Computed values

Crystal; Space group; Case; Theory; Remark; Result
tetragonal Ti2NiIr2CuGa2; P-4m2; -; r2SCAN meta-GGA; -; "V_zz(Ga) -0.46 ×10²¹ V/m²; quadrupole asymmetry parameter for gallium 0.50; Ga quadrupolar coupling magnitude 1.91 MHz; Ga NQR frequency ν_NQR (highest line) 0.992 MHz"
tetragonal LiTh2Ir4Si3 (lithium thorium iridium silicide); P-4m2; -; r2SCAN meta-GGA; -; "imaginary dielectric function ε_2 (interband only) at 0.5 eV 34; imaginary dielectric function ε_2 (interband only) at 0.75 eV 24; imaginary dielectric function ε_2 (interband only) at 1 eV 27; imaginary dielectric function ε_2 (interband only) at 1.25 eV 24; imaginary dielectric function ε_2 (interband only) at 1.5 eV 19; imaginary dielectric function ε_2 (interband only) at 2 eV 17"
tetragonal La-Y-Mg compound LaY2Mg3; P4/mmm; -; r2SCAN meta-GGA; metallic, and in good metals electrons carry most of the heat; "B/G 2.06; speed of longitudinal sound waves 4.10 km s⁻¹; S-wave velocity V_S 2.22 km s⁻¹; v_m 2.48 km s⁻¹; T_D 241 K; minimum lattice thermal conductivity κ_min 0.50 W/(m K)"
orthorhombic BaGdAgS3 (barium gadolinium silver sulfide); Cmcm; -; r2SCAN+rVV10 shifted to the HSE06 gap; -; "long-wavelength index of refraction 2.44; high-frequency dielectric constant ε_∞ 5.97; refractive index at 589 nm 2.59; long-wavelength refractive-index anisotropy 0.064; 589 nm birefringence 0.079; direct absorption edge (α = 1 μm⁻¹) 3.03 eV"
2H-AgGaO2; P63/mmc; -; r2SCAN with spin–orbit coupling; The undoped crystal's own electrons and holes change the coefficient by 10 μV/K or more up to 10¹⁸ per cm³ at 900 K, and the second set's often at heavier doping and lower temperature too. Those values hang on the gap, and on giving electrons and holes the same relaxation time. r2SCAN usually makes a gap too narrow. HSE06 gives these bands a gap of 2.05 eV; undoped conductivity σ divided by scattering time τ at 900 K 0.017 ×10¹⁸ per Ω m s
tetragonal SrLa2Te4 (strontium lanthanum telluride); I-42d; -; r2SCAN+rVV10; -; "r2SCAN phonon thermal conductivity in the a direction at 300 K from Boltzmann transport theory 1.28 W/(m K); κ_ph(300 K) parallel to b from the Peierls–Boltzmann equation at the r²SCAN level 1.28 W/(m K); κ_ph ∥ c (300 K, BTE, r2SCAN) 1.35 W/(m K); phonon mean free path at which the normalized cumulative κ_L reaches 0.5 (BTE with r2SCAN, T = 300 K) 10.6 nm; lattice contribution to the thermal conductivity at 300 K (directional average, single isotope per element, r2SCAN + BTE) 1.31 W/(m K); proportion of heat-carrying phonon scattering due to four-phonon interactions in an r2SCAN BTE calculation at 300 K 8.6 %"
monoclinic Ba2GaGeN; P21/m; -; r2SCAN+rVV10 shifted to the HSE06 gap; -; "calculated absorption threshold measured from the band-gap energy 0.45 eV; direct absorption edge (α = 10 μm⁻¹) 1.06 eV; direct contribution to the absorption coefficient at 589 nm 31 per μm; ideal solar conversion efficiency of a 0.5 micron thick PV cell without phonon-assisted absorption 6.6 %"
Co2Si(100) grown on AuSn4(001); -; -; r2SCAN+rVV10; -; "work of interfacial separation 2.86 J/m^2; smallest cross-interface atomic separation 2.46 Å; contact potential -0.27 eV"
trigonal BaZrWO6 (barium zirconium tungsten oxide); P-31c; -; r2SCAN meta-GGA; -; "minimum tungsten–oxygen bond distance d_min 1.92 Å; minimum zirconium–oxygen bond distance d_min 2.09 Å; minimum barium–oxygen bond distance d_min 2.72 Å"
YNi2Ga3; Cmcm; -; r2SCAN meta-GGA; -; "real part ε_1 of the complex permittivity for 633 nm light 0.89; imaginary part of the dielectric function at 633 nm 16"
rhombohedral BaSrTe2 (barium strontium telluride); R-3m; -; r2SCAN+rVV10; -; conduction-band effective mass 0.37 m₀
SrIrPtAl5; Imm2; -; r2SCAN meta-GGA; -; "400–700 nm absorption cross section per volume of a sphere in water in the small-particle limit 22 μm²/μm³; 700–1350 nm absorption cross section per volume of a sphere in water in the small-particle limit 5.1 μm²/μm³"
monoclinic Sr2Co2ScN3 (strontium cobalt scandium nitride); C2/m; -; r2SCAN meta-GGA; -; "maximum atomic magnetic moment μ_max 1.49 Bohr magnetons; J_s 0.00 T; FM stabilisation energy against the most favourable competing order -175 meV per magnetic atom"
monoclinic IrSiS; P21; -; r2SCAN meta-GGA; -; ω_LO,max 528 cm⁻¹
rhombohedral SiBiTe3; R-3; -; DFT-LDA; without LO-TO splitting; top zone-centre optical mode 496 cm⁻¹
orthorhombic Bi2O2ICl; Pmma; temperature: 300; Boltzmann equation in r2SCAN+rVV10; -; "directionally averaged lattice thermal conductivity κ_L at 300 K from the r2SCAN phonon BTE 2.76 W/(m K); lowest directional κ_L at 300 K (r2SCAN, phonon BTE) 0.41 W/(m K); r2SCAN+rVV10 anisotropy ratio (max/min) of the lattice thermal conductivity at 300 K 9.9; mean phonon Γ/ω (r2SCAN+vdW, 300 K) 3.8 %; off-diagonal share of the lattice thermal conductivity at 300 K from r2SCAN Boltzmann transport 6.00 %"
monoclinic Sc-Rh-Ga compound Sc2Rh4Ga3; C2/m; -; r2SCAN meta-GGA; -; "smallest gallium–gallium separation d_min 2.50 Å; minimum rhodium–gallium bond distance d_min 2.54 Å; minimum scandium–rhodium bond distance d_min 2.64 Å"
monoclinic dilithium naphthalenedicarboxylate (C12H6Li2O4); P21/c; hydrogen vacancy, site multiplicity 4, Wyckoff letter e, coordinates 0.5 0.05 0.17; r2SCAN+rVV10 with HSE06 band edges; further charges may be stable; 300 K emission peak width (FWHM) for capture of a CBM electron by the +1 charge state 0.43 eV
monoclinic Ba8Bi3AsSe2; P21/m; -; r2SCAN meta-GGA; -; E_f -1.51 eV atom⁻¹
vlodavetsite (Ca2Al(SO4)2ClF2·4H2O); -; -; r2SCAN meta-GGA; -; c_v at 298 K 0.911 kJ/(kg K)
Na15SnGe8P; Cmcm; -; r2SCAN meta-GGA; -; "smallest germanium–germanium separation d_min 2.52 Å; minimum sodium–phosphorus bond distance d_min 2.86 Å; smallest sodium–sodium separation d_min 2.90 Å; minimum sodium–germanium bond distance d_min 3.00 Å; minimum sodium–tin bond distance d_min 3.22 Å"
La3BiO7; Cmcm; -; r2SCAN+rVV10; -; E_f -2.98 eV atom⁻¹
monoclinic SrAlTaO5 (strontium aluminum tantalum oxide); C2/c; at 600 kelvin; r2SCAN meta-GGA; -; "a-axis κ_ph within one 100 nm crystallite 2.2 W/(m K); lattice thermal conductivity along the b axis within a single 100 nm grain 1.6 W/(m K); c-axis lattice thermal conductivity of a single 100 nm grain 2.4 W/(m K)"
triclinic LiBaBiICl5; P1; -; r2SCAN meta-GGA; -; conduction-band effective mass 0.77 m₀